Computed values

crystal & symmetry & functional & result \\
\hline
La2YTe3 & Immm & r2SCAN+rVV10 & unit-cell volume (12 atoms) 385.2 Å³; volume per atom 32.10 Å³ \\
B1 Be1 Co47 Si23 & Pm & DFT (r2SCAN) & cell volume V 745.9 Å³; number of atoms in the cell 72 \\
Al2 Cu1 Ni2 & P3m1 & DFT (r2SCAN) & conventional cell volume (5 atoms) 65.59 Å³ \\
Ag1 In1 Te2 & P$\bar{4}$m2 & SevenNet-l3i5 (machine-learned potential) & unit cell volume 140.5 Å³; number of atoms in the cell 4; volume per atom 35.12 Å³ \\
Co1 Ni3 & Pmmn & SevenNet-l3i5 (machine-learned potential) & unit-cell volume (8 atoms) 86.86 Å³ \\
C2 Ge1 Si2 Sn1 & I$\bar{4}$m2 & DFT (r2SCAN) & cell volume (12 atoms) 185.3 Å³; volume per atom 15.44 Å³ \\
Co2 Fe8 Ge1 Sn1 & I4/mmm & PET-OMat-S (machine-learned potential) & unit-cell volume 295.8 Å³; number of formula units Z 2; volume per atom 12.32 Å³ \\
Nb1 O6 Ru1 Sr2 & P4/mmm & DFT-PBE & volume of the conventional unit cell (Z = 1) 129.7 Å³; volume per atom 12.97 Å³ \\